First-principles data

* AuCu2Sr2 (C2/m): r2SCAN Sr 4d partial density of states at the Fermi level per eV per Sr atom 0.52, Cu 3d partial density of states at the Fermi level per eV per Cu atom 0.060, Au 5d partial density of states at the Fermi level per eV per Au atom 0.050